DFT results

tetragonal intermetallic HfCo6Sn (P4/mmm, tetragonal); PBEsol; DOS within ~0.2 eV of EF 1.395 states/eV per atom; near-EF spin polarization -77.70 %; highest spin moment of any atom 1.227 μB
orthorhombic Ti3NbCN3 (Pmm2, orthorhombic); AM05; DOS within ~0.2 eV of EF 0.392 states/eV per atom
rhombohedral Ga4AlN4P (R3m, rhombohedral); TPSS; DOS within ~0.2 eV of EF 0.077 states/eV per atom
beta-diuranium trinitride; LDA; DOS within ~0.2 eV of EF 1.277 states/eV per atom; near-EF spin polarization 50.16 %; highest spin moment of any atom 1.031 μB
TaNb4 (I4/m), (001) surface, 4.9 Å film; HSE06; DOS within ~0.2 eV of EF 0.739 states/eV per atom
rhombohedral WV2S6 (tungsten vanadium sulfide) (R-3, rhombohedral); LDA; DOS within ~0.2 eV of EF 0.649 states/eV per atom
rhombohedral In2RuAlO6 (indium ruthenium aluminum oxide) (R-3, rhombohedral), on the lattice of Bi2RuAlO6; r²SCAN; DOS within ~0.2 eV of EF 0.200 states/eV per atom; near-EF spin polarization -99.23 %; highest spin moment of any atom 0.835 μB
orthorhombic intermetallic Co2Ni2Cu3 (Imm2, orthorhombic), at 16 GPa; LDA; DOS within ~0.2 eV of EF 1.083 states/eV per atom; near-EF spin polarization -65.97 %; highest spin moment of any atom 1.455 μB
tetragonal ScAsTe (P4/nmm, tetragonal); LDA; DOS within ~0.2 eV of EF 0.363 states/eV per atom; arithmetic mean of the Voigt and Reuss shear moduli 46.40 GPa; aggregate Young's modulus Y (VRH) 117.6 GPa; elastic tensor component C11 149.8 GPa; elastic tensor component C12 74.39 GPa; elastic tensor component C13 46.50 GPa
rhombohedral Y3Se2 (yttrium selenide) (R-3m, rhombohedral), on the lattice of In3Se2; MS1; DOS within ~0.2 eV of EF 0.799 states/eV per atom
rhombohedral intermetallic TaNb3Mo3Al (R3, rhombohedral), +1.5% biaxial strain in the (11-20) plane; MS-PBEl; DOS within ~0.2 eV of EF 0.618 states/eV per atom
tetragonal intermetallic Hf3RuZn2 (P4/mmm, tetragonal), (110) face, 6.9 Å film; r²SCAN; DOS within ~0.2 eV of EF 0.999 states/eV per atom
tetragonal intermetallic MnPtCu2 (P4/mmm, tetragonal), at 10 GPa; PBEsol; DOS within ~0.2 eV of EF 0.384 states/eV per atom; average Fermi velocity 4.729 10⁵ m/s; near-EF spin polarization -25.37 %; highest spin moment of any atom 3.722 μB; orbital part of the moment on the most strongly magnetic element 0.012 μB
cubic intermetallic Ti2VW (Fm-3m, cubic); PBEsol; DOS within ~0.2 eV of EF 1.729 states/eV per atom; average Fermi velocity 3.236 10⁵ m/s; near-EF spin polarization -13.35 %; arithmetic mean of the Voigt and Reuss shear moduli 35.18 GPa; aggregate Young's modulus Y (VRH) 98.10 GPa; elastic tensor component C11 199.7 GPa
tetragonal LaIr2B2N (I4/mmm, tetragonal), -0.8% uniaxial strain along [001]; r²SCAN; DOS within ~0.2 eV of EF 0.152 states/eV per atom; total energy per atom referenced to zero strain 0.585 meV/atom; tension-positive uniaxial stress -1.771 GPa
monoclinic MgCd2Hg2Te5 (magnesium cadmium mercury telluride) (C2/m, monoclinic); r²SCAN; DOS within ~0.2 eV of EF 0.412 states/eV per atom